- arsenopyrite-type RhP2 (P21/c), C on P's site, site 4e at 0.17 0.12 0.81, in the growth that favours it most: r²SCAN with HSE06 band edges charge-state 0 formation energy (EF at the VB maximum) 3.35 eV, charge-state -1 formation energy (EF at the VB maximum) 3.35 eV
- SrBi6O4(PO4)4 (P-1), La on Sr's site, in the growth that favours it most: r²SCAN with HSE06 band edges charge-state +1 formation energy (EF at the VB maximum) -3.43 eV, charge-state 0 formation energy (EF at the VB maximum) 0.56 eV, charge-state -1 formation energy (EF at the VB maximum) 4.88 eV
- GaAl4P5 (Imm2), Ga on Al's site, site 4d at 0 0.4 0, in the growth that favours it most: r²SCAN with HSE06 band edges charge-state 0 formation energy (EF at the VB maximum) 0.02 eV
- BaZrF6 (Cmme), F vacancy, site 16o at 0.19 0.13 0.75, in the growth that favours it most: r²SCAN with HSE06 band edges charge-state +1 formation energy (EF at the VB maximum) -6.28 eV, charge-state 0 formation energy (EF at the VB maximum) 1.42 eV, charge-state -1 formation energy (EF at the VB maximum) 9.79 eV
- Ca5SrS6 (C2/m), Ca interstitial (Ca_i), in the growth that favours it most: r²SCAN with HSE06 band edges (remark: further charges may be stable) charge-state +2 formation energy (EF at the VB maximum) -1.71 eV, charge-state +1 formation energy (EF at the VB maximum) 1.52 eV, charge-state 0 formation energy (EF at the VB maximum) 4.90 eV
- chalcopyrite GaCuSe2 (I-42d), Ga interstitial (Ga_i), in the growth that favours it most: r²SCAN with HSE06 band edges charge-state +2 formation energy (EF at the VB maximum) 1.80 eV, charge-state +1 formation energy (EF at the VB maximum) 1.98 eV, charge-state 0 formation energy (EF at the VB maximum) 3.32 eV, charge-state -1 formation energy (EF at the VB maximum) 4.76 eV
- Cu2B2SeS3 (C2), N on Se's site, in the growth that favours it most: r²SCAN with HSE06 band edges charge-state 0 formation energy (EF at the VB maximum) 3.30 eV, charge-state -1 formation energy (EF at the VB maximum) 3.39 eV
- Ca2GeSiN4 (I-4), substitutional P impurity at the Si site (P_Si), in equilibrium with the phases into which the crystal would decompose: r²SCAN with HSE06 band edges charge-state +1 formation energy (EF at the VB maximum) -1.63 eV, charge-state -1 formation energy (EF at the VB maximum) 5.81 eV, charge-state -2 formation energy (EF at the VB maximum) 10.40 eV, charge-state -3 formation energy (EF at the VB maximum) 15.29 eV